DFT results

| compound | space group | case | functional | remark | result |
|---|---|---|---|---|---|
| a-SiMgAlOx (Si:Mg:Al = 63:27:10) | - | - | r2SCAN with HSE06's shift | a learned potential made the glass | computed Tauc gap 6.468 eV; index of refraction at 633 nm 1.544 |
| Ti5ZnBi3 | No. 193 | - | r2SCAN | - | shortest Ti–Zn bond length 2.63 Å; nearest-neighbour Ti–Ti distance 2.81 Å; shortest Ti–Bi bond length 2.85 Å |
| Mn4FeRh5 | No. 123 | - | r2SCAN | metallic, and in good metals electrons carry most of the heat | B/G 2.06; longitudinal acoustic velocity 5.74 km/s; shear-wave speed cs 3.12 km/s; Debye sound velocity vD 3.48 km/s; Debye temp. 432 K; minimum phonon thermal conductivity 1.2 W/m-K |
| MnZnCu2Te4 | No. 111 | - | PET-OMat-S (machine-learned potential) | not the ground state | arithmetic mean of the Voigt and Reuss shear moduli 11.56 GPa; E_VRH 29.42 GPa; highest phonon frequency at q = 0 for the cell used in the calculation 204.6 cm^-1; VRH Poisson's ratio 0.273; polycrystalline longitudinal sound velocity 2.516 km/s; aggregate shear-wave velocity VS 1.407 km/s |
| 2H-MoS2 | - | substitutional Na on the Mo site | DD-RSH-CAM | - | ε(1-/0) − Ev 0.16 eV; Ec − ε(1-/0) 1.31 eV; ε(2-/1-) − Ev 0.96 eV; Ec − ε(2-/1-) 0.51 eV |
| Ta3SnSi | No. 65 | - | PBEsol | - | average volume per atom 17.3 Å^3/atom |
| La6SiSe3S2 | No. 12 | - | r2SCAN+rVV10 | - | reflectivity for light of wavelength 450 nm 22 %; reflectivity for light of wavelength 550 nm 22 %; reflectivity for light of wavelength 633 nm 26 %; reflectivity for light of wavelength 650 nm 28 % |
| KBaTiF6 | No. 15 | - | r2SCAN+U | - | electron DOS effective mass 19 m_e; electron effective density of states (Nc) at 300 K 2.1e+21 cm^-3; spacing of the two lowest conduction bands in the spin channel of the CBM 0.00 eV; exchange splitting between the conduction band minima of the two spin channels 0.60 eV; hole DOS effective mass 16 m_e; effective density of states at the valence band edge at 300 K 1.6e+21 cm^-3 |
| SrVO2(PO4) | P21/c | holes | r2SCAN + spin-orbit coupling | - | max. power factor/τ (T = 300 K) 5.8 ×10¹⁰ W/(m K² s); max. power factor/τ (T = 600 K) 8.2 ×10¹⁰ W/(m K² s); max. power factor/τ (T = 900 K) 8.9 ×10¹⁰ W/(m K² s) |
| Ra2N2I | No. 15 | - | r2SCAN+rVV10 | - | average Bader volume of Ra 31.6 Å3; average Bader volume of N 16.2 Å3; average Bader volume of I 48.9 Å3 |
| Ag2F5 | No. 2 | - | r2SCAN shifted to the HSE06 gap | - | computed energy difference ΔE (absorption onset minus band gap) 0.06 eV; E_onset (direct absorption, α = 10/μm) 1.96 eV; optical absorption coefficient for vertical transitions at a wavelength of 589 nm 24 per μm; limiting efficiency of a 0.5-micrometre-thick solar cell based on the direct absorption spectrum 24.3 % |
| Ti4VH10 | I4/m | - | r2SCAN | - | Ti atomic magnetic moment μ(Ti) 0.14 μ_B; V atomic magnetic moment μ(V) 1.28 μ_B |